DFT results

With MACE-MPA-0 (machine-learned potential), we obtain for GaPO4 (space group F-43m) a cell volume (24 atoms) of 461.1 Å³.
Calculations on AgCuHgSnS4 (space group I-4) with r²SCAN+SOC yield a cell volume of 365.6 Å³ and a number of formula units Z of 2.
Calculations on monoclinic Cs1 N3 (space group C2/m, monoclinic) with r²SCAN+rVV10 yield a cell volume of 159.8 Å³ and a number of formula units Z of 2.
With rSCAN, we obtain for CsCl-type RuAl a cell volume of 26.59 Å³, a number of atoms in the cell of 2 and a volume per atom of 13.29 Å³.
With vdW-DF3-opt1, we obtain for rhombohedral Br1 H1 Hf1 Te1 (space group R3m, rhombohedral) a cell volume (hexagonal axes) of 246.1 Å³ and a number of formula units Z of 3.
Calculations on CeSF (space group P4/nmm) with DFT-PBE yield a cell volume (6 atoms) of 110.6 Å³.
With DFT-PBEsol, we obtain for cubic Al1 Rh1 (space group P2₁3, cubic) a cell volume of 109.1 Å³ and a number of formula units Z of 4.
Calculations on trigonal Al1 La1 O6 Y2 (space group P3m1, trigonal) with DFT-PBE yield a cell volume (10 atoms) of 133.3 Å³.
Calculations on cubic Au1 Pt1 (space group Pm3̄m, cubic) with TPSS yield a cell volume (Z = 1) of 32.81 Å³.
With MACE-MPA-0 (machine-learned potential), we obtain for monoclinic Co3 Ir1 Nb4 (space group Pm, monoclinic) a cell volume (Z = 1) of 121.0 Å³.
Calculations on cubic Er1 H1 O1 (space group F4̄3m, cubic) with DFT-r2SCAN yield a cell volume of 140.5 Å³, a number of formula units Z of 4 and a volume per atom of 11.71 Å³.
Calculations on trigonal Ga4 S1 Se2 Te1 (space group P3m1, trigonal) with DFT (LDA) yield a cell volume of 194.7 Å³ and a number of formula units Z of 1.